DFT results

* Ag2 Bi1 F8 Zn1 (P2/m, #10): DFT-r2SCAN (remark: has imaginary modes; may be too low, without LO-TO splitting) frequency of the highest phonon mode 425 cm⁻¹
* C<sub>6</sub>H<sub>6</sub>CuN<sub>5</sub> (Pmmn, #59): r²SCAN+rVV10 frequency of the highest phonon mode 3107 cm⁻¹, average phonon frequency 952 cm⁻¹, Debye temperature Θ<sub>D</sub> based on the mean phonon frequency ⟨ω⟩ 1826 K, maximum phonon gap width Δω<sub>max</sub> 804 cm⁻¹, vibrational zero-point energy 177.0 meV atom⁻¹, c<sub>V</sub>(298 K) 1.10 J/g·K
* Br5 Cs3 Cu2 (Pnma, #62): r²SCAN+rVV10 frequency of the highest phonon mode 238 cm⁻¹, average phonon frequency 83 cm⁻¹, Debye temperature Θ<sub>D</sub> based on the mean phonon frequency ⟨ω⟩ 159 K, maximum phonon gap width Δω<sub>max</sub> 56 cm⁻¹, vibrational zero-point energy 15.5 meV atom⁻¹, c<sub>V</sub>(298 K) 0.264 J/g·K
* Ba2 O6 Ti1 Zr1 (Fm-3m, #225): DFT-r2SCAN frequency of the highest phonon mode 779 cm⁻¹, average phonon frequency 295 cm⁻¹, Debye temperature Θ<sub>D</sub> based on the mean phonon frequency ⟨ω⟩ 566 K, maximum phonon gap width Δω<sub>max</sub> 183 cm⁻¹, vibrational zero-point energy 54.9 meV atom⁻¹, c<sub>V</sub>(298 K) 0.404 J/g·K
* Y3Al3Cr2O12 (Ia-3d): r²SCAN+U frequency of the highest phonon mode 845 cm⁻¹, average phonon frequency 418 cm⁻¹, Debye temperature Θ<sub>D</sub> based on the mean phonon frequency ⟨ω⟩ 801 K, maximum phonon gap width Δω<sub>max</sub> 50 cm⁻¹, vibrational zero-point energy 77.7 meV atom⁻¹, c<sub>V</sub>(298 K) 0.551 J/g·K
* AgRh2F12 (P-1): r²SCAN+rVV10 (remark: may be too low, without LO-TO splitting) frequency of the highest phonon mode 707 cm⁻¹
* NaZnF3 (Pnma): DFT-r2SCAN frequency of the highest phonon mode 509 cm⁻¹, average phonon frequency 237 cm⁻¹, Debye temperature Θ<sub>D</sub> based on the mean phonon frequency ⟨ω⟩ 454 K, maximum phonon gap width Δω<sub>max</sub> 25 cm⁻¹, vibrational zero-point energy 44.0 meV atom⁻¹, c<sub>V</sub>(298 K) 0.758 J/g·K
* Mg1 O6 Pd1 Pt2 (Cmmm, #65): DFT-r2SCAN frequency of the highest phonon mode 755 cm⁻¹, maximum ω<sub>LO</sub>(Γ) 737 cm⁻¹, average phonon frequency 403 cm⁻¹, Debye temperature Θ<sub>D</sub> based on the mean phonon frequency ⟨ω⟩ 774 K, maximum phonon gap width Δω<sub>max</sub> 0 cm⁻¹, vibrational zero-point energy 75.0 meV atom⁻¹
* Sr5N2Se2 (C2/m): r²SCAN+rVV10 frequency of the highest phonon mode 431 cm⁻¹, maximum ω<sub>LO</sub>(Γ) 424 cm⁻¹, average phonon frequency 165 cm⁻¹, Debye temperature Θ<sub>D</sub> based on the mean phonon frequency ⟨ω⟩ 316 K, maximum phonon gap width Δω<sub>max</sub> 32 cm⁻¹, vibrational zero-point energy 30.6 meV atom⁻¹
* Ca1 Ge2 Hf1 O7 (C2, #5): DFT-r2SCAN frequency of the highest phonon mode 919 cm⁻¹, maximum ω<sub>LO</sub>(Γ) 919 cm⁻¹
* In2 Te4 V1 (P-3m1, #164): r²SCAN+rVV10 frequency of the highest phonon mode 220 cm⁻¹, maximum ω<sub>LO</sub>(Γ) 219 cm⁻¹, average phonon frequency 120 cm⁻¹, Debye temperature Θ<sub>D</sub> based on the mean phonon frequency ⟨ω⟩ 229 K, maximum phonon gap width Δω<sub>max</sub> 13 cm⁻¹, vibrational zero-point energy 22.2 meV atom⁻¹
* Al9 Co2 (P2<sub>1</sub>/c, #14): DFT-r2SCAN frequency of the highest phonon mode 456 cm⁻¹, average phonon frequency 254 cm⁻¹, Debye temperature Θ<sub>D</sub> based on the mean phonon frequency ⟨ω⟩ 488 K, maximum phonon gap width Δω<sub>max</sub> 20 cm⁻¹, vibrational zero-point energy 47.3 meV atom⁻¹, c<sub>V</sub>(298 K) 0.665 J/g·K
* As1 Ga1 S1 Si1 (P3m1, #156): r²SCAN+rVV10 frequency of the highest phonon mode 459 cm⁻¹, average phonon frequency 237 cm⁻¹, Debye temperature Θ<sub>D</sub> based on the mean phonon frequency ⟨ω⟩ 455 K, maximum phonon gap width Δω<sub>max</sub> 68 cm⁻¹, vibrational zero-point energy 44.1 meV atom⁻¹, c<sub>V</sub>(298 K) 0.428 J/g·K
* B3 F12 La1 (P6<sub>3</sub>/m, #176): DFT-r2SCAN frequency of the highest phonon mode 1331 cm⁻¹, average phonon frequency 438 cm⁻¹, Debye temperature Θ<sub>D</sub> based on the mean phonon frequency ⟨ω⟩ 840 K, maximum phonon gap width Δω<sub>max</sub> 217 cm⁻¹, vibrational zero-point energy 81.4 meV atom⁻¹, c<sub>V</sub>(298 K) 0.692 J/g·K
* Ba2 H6 Ru1 (Fm-3m, #225): DFT-r2SCAN frequency of the highest phonon mode 1723 cm⁻¹, average phonon frequency 709 cm⁻¹, Debye temperature Θ<sub>D</sub> based on the mean phonon frequency ⟨ω⟩ 1361 K, maximum phonon gap width Δω<sub>max</sub> 530 cm⁻¹, vibrational zero-point energy 131.9 meV atom⁻¹, c<sub>V</sub>(298 K) 0.298 J/g·K
* Li1 O7 P2 V1 (P2<sub>1</sub>, #4): r²SCAN+U frequency of the highest phonon mode 1245 cm⁻¹, maximum ω<sub>LO</sub>(Γ) 1245 cm⁻¹, average phonon frequency 514 cm⁻¹, Debye temperature Θ<sub>D</sub> based on the mean phonon frequency ⟨ω⟩ 987 K, maximum phonon gap width Δω<sub>max</sub> 139 cm⁻¹, vibrational zero-point energy 95.7 meV atom⁻¹